We ran r2SCAN with HSE06 band edges on the $\mathrm{Zn_{i}}$ defect in cation-ordered wurtzite Zn$_{3}$WN$_{4}$ (remark: further charges may be stable) and found that its emission linewidth at 300 K for hole capture by the +1 charge state is 0.47 eV. We ran r2SCAN+rVV10 with HSE06 band edges on the $\mathrm{I_{Te}}$ defect in sulvanite-type Cu$_{3}$VTe$_{4}$ (remark: further charges may be stable) and found that its 300 K emission peak width (FWHM) for capture of a CBM electron by the +1 charge state is 0.17 eV. We ran r2SCAN with HSE06 band edges on the $\mathrm{N_{O}}$ defect in GaNbO$_{4}$ in C2/m, #12 (lattice site 4i, frac. coords [0.36, 0, 0.3]) and found that its 300 K emission peak width (FWHM) for capture of a CBM electron by the 0 charge state is 0.67 eV. We ran r2SCAN with HSE06 band edges on the $\mathrm{V_{P}}$ defect in ordered Ga$_{0.5}$Al$_{0.5}$P in R3m, #160 (site at 0 0 0.62, multiplicity 3, Wyckoff letter a) (remark: further charges may be stable) and found that its emission linewidth at 300 K for hole capture by the 0 charge state is 0.36 eV. When the $\mathrm{V_{Ag}}$ defect in K$_{5}$AgO$_{2}$S in P4/mmm, #123 is calculated with r2SCAN+rVV10 with HSE06 band edges, the emission linewidth at 300 K for hole capture by the -1 charge state is 0.42 eV. When the $\mathrm{Sn_{K}}$ defect in K$_{3}$PaSn$_{2}$S$_{6}$ in C2/m, #12 (4g (0, 0.32, 0)) is calculated with r2SCAN+rVV10 with HSE06 band edges (remark: further charges may be stable), the emission linewidth at 300 K for hole capture by the 0 charge state is 0.38 eV. We ran r2SCAN with HSE06 band edges on the $\mathrm{Pd_{i}}$ defect in m-HfO$_{2}$ and found that its emission linewidth at 300 K for hole capture by the +1 charge state is 0.71 eV. When the $\mathrm{O_{i}}$ defect in rhombohedral BaTiO$_{3}$ is calculated with HSE06, the 300 K emission peak width (FWHM) for capture of a CBM electron by the +1 charge state is 0.85 eV. When the $\mathrm{S_{F}}$ defect in BaGa(BO$_{3}$)F$_{2}$ in P6$_{3}$/m, #176 is calculated with r2SCAN with HSE06 band edges (remark: further charges may be stable), the 300 K emission peak width (FWHM) for capture of a CBM electron by the 0 charge state is 0.66 eV. We ran r2SCAN with HSE06 band edges on the $\mathrm{V_{Al}}$ defect in AlGeP in P3m1, #156 (site at 0 0 0, multiplicity 1, Wyckoff letter a) (remark: further charges may be stable) and found that its emission linewidth at 300 K for hole capture by the -1 charge state is 0.27 eV. We ran r2SCAN with HSE06 band edges on the $\mathrm{As_{Si}}$ defect in C40 CrSi$_{2}$ in P6$_{2}$22, #180 and found that its emission linewidth at 300 K for hole capture by the 0 charge state is 0.22 eV. We ran HSE06 on the $\mathrm{Mg_{i}}$ defect in t-ZrO$_{2}$ (remark: further charges may be stable) and found that its emission linewidth at 300 K for hole capture by the +1 charge state is 0.66 eV. We ran r2SCAN with HSE06 band edges on the $\mathrm{Pd_{i}}$ defect in PdF$_{4}$ in Fdd2, #43 (remark: further charges may be stable) and found that its 300 K emission peak width (FWHM) for capture of a CBM electron by the +2 charge state is 0.25 eV. We ran r2SCAN with HSE06 band edges on the $\mathrm{V_{O}}$ defect in alpha-NbO$_{2}$ in I4$_{1}$/a, #88 (16f site at (0.12, 0.01, 0.26)) (remark: further charges may be stable; The perfect crystal gains by a distortion that a defect or a carrier set off in another calculation, so it is probably unstable at 0 K, and these numbers are for the undistorted form) and found that its emission linewidth at 300 K for hole capture by the 0 charge state is 0.29 eV. We ran r2SCAN with HSE06 band edges on the $\mathrm{Dy_{Hf}}$ defect in ordered Hf$_{0.875}$Ti$_{0.125}$O$_{2}$ in P1, #1 (site at 0.97 0.99 0.49, multiplicity 1, Wyckoff letter a) and found that its 300 K emission peak width (FWHM) for capture of a CBM electron by the 0 charge state is 0.69 eV. When the $\mathrm{Zn_{S}}$ defect in ordered Mg$_{0.5}$Zn$_{0.5}$S in Pmc2$_{1}$, #26 (site at 0 0.17 0.39, multiplicity 2, Wyckoff letter a) is calculated with r2SCAN with HSE06 band edges (remark: further charges may be stable), the emission linewidth at 300 K for hole capture by the +1 charge state is 0.45 eV. When the $\mathrm{V_{Ca}}$ defect in triclinic CaGe$_{2}$O$_{5}$ is calculated with r2SCAN with HSE06 band edges, the 300 K emission peak width (FWHM) for capture of a CBM electron by the -1 charge state is 0.67 eV. We ran r2SCAN with HSE06 band edges on the $\mathrm{Mg_{Mo}}$ defect in Sr$_{2}$MgMoO$_{6}$ in I4/m, #87 (remark: further charges may be stable) and found that its 300 K emission peak width (FWHM) for capture of a CBM electron by the -2 charge state is 0.45 eV. When the $\mathrm{Ti_{Nb}}$ defect in 1:2 ordered perovskite Ba$_{3}$MgNb$_{2}$O$_{9}$ is calculated with r2SCAN with HSE06 band edges, the 300 K emission peak width (FWHM) for capture of a CBM electron by the 0 charge state is 0.69 eV. We ran r2SCAN with HSE06 band edges on the $\mathrm{Li_{Ca}}$ defect in CaGeO$_{3}$ in P$\bar{1}$, #2 (lattice site 2i, frac. coords [0.28, 0.89, 0.87]) and found that its 300 K emission peak width (FWHM) for capture of a CBM electron by the 0 charge state is 0.80 eV. When Fe on Ga's site in beta-Ga2O3 in C2/m (site 4i at 0.34 0 0.19) is calculated with r2SCAN with HSE06 band edges, the 300 K emission peak width (FWHM) for capture of a CBM electron by the +2 charge state is 0.53 eV. We ran r2SCAN with HSE06 band edges on the $\mathrm{Pm_{Ba}}$ defect in Ba$_{5}$V$_{3}$O$_{12}$F apatite (crystallographic site 4f, x/a = 1/3, y/b = 2/3, z/c = 0.0) (remark: further charges may be stable) and found that its emission linewidth at 300 K for hole capture by the 0 charge state is 0.46 eV. We ran r2SCAN with HSE06 band edges on the $\mathrm{Ti_{Ta}}$ defect in β-Li$_{3}$TaO$_{4}$ in C2/c, #15 (remark: further charges may be stable) and found that its 300 K emission peak width (FWHM) for capture of a CBM electron by the 0 charge state is 0.82 eV. We ran r2SCAN+rVV10 with HSE06 band edges on Ga on Cu's site in chalcopyrite CuGaTe2 in I-42d (remark: further charges may be stable) and found that its emission linewidth at 300 K for hole capture by the +1 charge state is 0.27 eV. We ran r2SCAN with HSE06 band edges on the $\mathrm{F_{O}}$ defect in fergusonite LuTaO$_{4}$ in C2/c, #15 (8f site at (0.16, 0.29, 0.66)) and found that its emission linewidth at 300 K for hole capture by the 0 charge state is 0.67 eV. When the $\mathrm{V_{Se}}$ defect in Tb$_{3}$ONSe$_{2}$ in C2/m, #12 (lattice site 4i, frac. coords [0.37, 0, 0.53]) is calculated with r2SCAN with HSE06 band edges (remark: further charges may be stable), the emission linewidth at 300 K for hole capture by the +1 charge state is 0.44 eV. When the $\mathrm{Li_{Zn}}$ defect in ZnMo$_{2}$O$_{7}$ in P2$_{1}$, #4 is calculated with r2SCAN with HSE06 band edges, the 300 K emission peak width (FWHM) for capture of a CBM electron by the 0 charge state is 0.84 eV. We ran r2SCAN with HSE06 band edges on the $\mathrm{C_{N}}$ defect in ordered Ga$_{0.75}$Al$_{0.25}$N in P$\bar{4}$3m, #215 (remark: further charges may be stable) and found that its 300 K emission peak width (FWHM) for capture of a CBM electron by the 0 charge state is 0.48 eV. We ran r2SCAN with HSE06 band edges on interstitial H in Na2Ba2UO2S4 in P-1 and found that its emission linewidth at 300 K for hole capture by the 0 charge state is 0.46 eV. When vanadium replacing Mg in AgMgGaSe$_{3}$ in Cm, #8 is calculated with r2SCAN+rVV10 with HSE06 band edges, the emission linewidth at 300 K for hole capture by the 0 charge state is 0.31 eV. We ran r2SCAN+rVV10 with HSE06 band edges on Se vacancy in Rb2CuTaSe4 in Fddd (remark: further charges may be stable) and found that its 300 K emission peak width (FWHM) for capture of a CBM electron by the +1 charge state is 0.42 eV. We ran r2SCAN with HSE06 band edges on Cl on O's site in K6Si2O7 in P21/c (site 4e at 0.43 0.66 0.63) and found that its emission linewidth at 300 K for hole capture by the 0 charge state is 0.98 eV.